Zr2Sc2O [Fd-3m]
functional: r²SCAN+rVV10
highest nuclear quadrupole resonance frequency of ⁴⁵Sc: 14.10 MHz